formula, space group, method, result
δ-MoN, "P63mc, #186", PBEsol, volume of the conventional unit cell 157.6 Å³; number of atoms in the cell 16
monoclinic Ag3MnCl8 (silver manganese chloride), "C2/m, #12", r2SCAN+U+rVV10, conventional cell volume 563.8 Å³; number of atoms in the cell 24
hexagonal GaBN2, "P-6m2, #187", r2SCAN+rVV10, cell volume (4 atoms) 50.03 Å³
In3NPAs, P3m1, PBE, volume of the unit cell 142.3 Å³; number of atoms in the cell 6; volume per atom 23.72 Å³
triclinic Ta3NbSn2O12 (tantalum niobium tin oxide), "P1, #1", PBEsol, conventional cell volume 232.0 Å³; number of atoms in the cell 18
tetragonal Sc2RhZn intermetallic, "P4/mmm, #123", MACE-MPA-0 (machine-learned potential), unit cell volume 70.51 Å³; number of atoms in the cell 4; volume per atom 17.63 Å³
AlW8, I4/mmm, PBEsol, unit cell volume 280.3 Å³; number of formula units Z 2; volume per atom 15.57 Å³
tetragonal NbO2 (niobium oxide), "I41/amd, #141", SevenNet-l3i5 (machine-learned potential), unit cell volume 150.3 Å³; number of formula units Z 4
tetragonal CaScSn6 intermetallic, "P4/mmm, #123", r²SCAN, conventional cell volume (Z = 1) 203.0 Å³; volume per atom 25.37 Å³
C21H14O2S, P21, r2SCAN+rVV10, conventional cell volume 760.0 Å³; number of atoms in the cell 76
cubic IrRu3 intermetallic, "Pm-3m, #221", AM05, unit cell volume 53.74 Å³; number of atoms in the cell 4
MnAlSn, I4mm, BEEF-vdW, unit cell volume (6 atoms) 94.12 Å³; volume per atom 15.69 Å³